DFT results

crystal & method & remark & phonon entropy at 300 K [k_B per atom] & ZPVE [meV atom⁻¹] \\
\hline
amorphous Si81Mg19 oxynitride with 69% N & r2SCAN+rVV10 & a learned potential made the glass & 1.40 & 104 \\
a-(Ga2O3)0.409(In2O3)0.409(ZnO)0.182 & r2SCAN+rVV10 & a learned potential made the glass & 2.53 & 64.8 \\
a-Ge5Te75Se20 & r2SCAN+rVV10 & a learned potential made the glass & 6.00 & 18.2 \\
amorphous Si90N10 at 2.432 g/cm³ & r2SCAN+rVV10 & a learned potential made the glass & 2.31 & 65.5 \\
amorphous Si73Ge27 oxide & r2SCAN+rVV10 & a learned potential made the glass; the cells have voids & 1.84 & 98.1 \\
Fe58Cr32B10 metallic glass & r²SCAN & a learned potential made the glass & 3.33 & 41.7 \\
a-In12Ag5Ge17Te66 & r2SCAN+rVV10 & a learned potential made the glass & 5.87 & 18.4 \\
a-(HfO2)0.69(SiO2)0.31 & r2SCAN+rVV10 & a learned potential made the glass & 2.23 & 78.9 \\